{"compound": "Mo3Rh", "space_group": "P-6m2", "method": "PET-OMat-S (machine-learned potential)", "lowest optical phonon at the zone centre (negative if imaginary) [cm⁻¹]": -67.10}
{"compound": "BeTi(PO4)2", "space_group": "C2", "method": "DFT (r2SCAN)", "bulk modulus [GPa]": 11}
{"compound": "AuSbTe", "space_group": "P3m1", "method": "r2SCAN+rVV10", "density [g/cm³]": 9.79, "cohesive energy [eV/atom]": 3.12, "states at Fermi level [per eV per atom]": 0.37}
{"compound": "OsNCl3", "space_group": "P4_2nm", "method": "rev-vdW-DF2", "density [g/cm³]": 4.77, "energy above competing phases [meV/atom]": 132}
{"compound": "Cs3K2Os2O11", "space_group": "P1", "method": "DFT (r2SCAN)", "energy of formation [eV per atom]": -1.45}
{"compound": "LiAgSe", "space_group": "P4/nmm", "system": "-2% biaxial strain in the (001) plane", "method": "DFT (PBEsol)", "calculated band gap [eV]": 0.00}
{"compound": "ZrSb", "space_group": "P213", "method": "DFT (r2SCAN)", "resistivity at 300 K [μΩ cm]": 23.4}
{"compound": "LiFe(CN2)2", "space_group": "Pnnm", "method": "DFT (r2SCAN)", "density [g/cm³]": 2.86, "energy above competing phases [meV/atom]": 65, "cohesive energy [eV/atom]": 5.29}
{"compound": "α-SnS", "method": "DFT (PBE)", "energy of formation [eV per atom]": -0.46, "experimental value": "formation enthalpy = -100 kJ/mol (298 K)"}
{"compound": "Cr5O8", "space_group": "C2", "method": "r2SCAN+U", "density [g/cm³]": 5.05, "energy above competing phases [meV/atom]": 21, "states at Fermi level [per eV per atom]": 0.09}
{"compound": "CrOCl", "space_group": "Pmmn", "method": "r2SCAN+U", "density [g/cm³]": 3.46, "experimental value": "density = 3.5 g/cm³"}
{"compound": "K2MgBr4", "space_group": "Cmmm", "method": "r2SCAN+rVV10", "calculated band gap [eV]": 4.57}
{"compound": "AlBAs2", "space_group": "P-4m2", "system": "+0.5% uniaxial strain along [100]", "method": "optB88-vdW", "volume [Å³ per atom]": 18.8}
{"compound": "HO–Si(O)(O)–Si–CH3 dimers at −1% strain", "method": "VASP (PBE, initial state)", "Si 2p shift of the left atom [eV]": 1.50, "Si 2p shift of the right atom [eV]": -0.03}
{"compound": "WMo3SeTe7", "space_group": "Pm", "system": "sheet, 1 layer", "method": "PBE+D3(BJ)", "cleavage energy [J/m²]": 0.58}
{"compound": "In3Hf4Ta3O20", "space_group": "P2_1", "method": "r2SCANh", "volume [Å³ per atom]": 11.4}
{"compound": "(HF)2(HBr)3 system", "method": "counterpoise-corrected MP2/CBS with CCSD(T) correction for pairs and strains", "binding per molecule [kJ/mol]": 13.9}
{"compound": "HfSSe", "space_group": "C2/m", "system": "sheet, 3 layers", "method": "DFT (LDA)", "surface ionization energy [eV]": 5.93}
{"compound": "LiVCl3", "space_group": "P6_322", "method": "r2SCAN+U", "volume [Å³ per atom]": 20.3}
{"compound": "InPb", "space_group": "P4/mmm", "method": "DFT (r2SCAN)", "volume [Å³ per atom]": 28.9}
{"compound": "rock-salt MnO", "space_group": "Fm-3m", "method": "hybrid DFT (HSE06)", "calculated least direct gap [eV]": 3.66}
{"compound": "Ni3InAs", "space_group": "Pbcm", "method": "PBEsol, quasi-harmonic to first order", "mean linear thermal expansion from 300 to 1000 K by PBEsol [10⁻⁶/K]": 15.0, "mean linear thermal expansion at 300 K by PBEsol [10⁻⁶/K]": 14.3, "mean Grüneisen parameter at 300 K by PBEsol": 2.26, "thermal pressure coefficient at 300 K by PBEsol [MPa/K]": 6.61}
{"compound": "Ba2GeBr", "space_group": "Pnma", "method": "r2SCAN+rVV10", "density [g/cm³]": 5.08, "cohesive energy [eV/atom]": 3.83, "states at Fermi level [per eV per atom]": 0.305}
{"compound": "Zr3PdN", "space_group": "I4/mcm", "method": "r2SCAN+rVV10, from the Fermi surface", "mean plasma frequency [eV]": 3.04}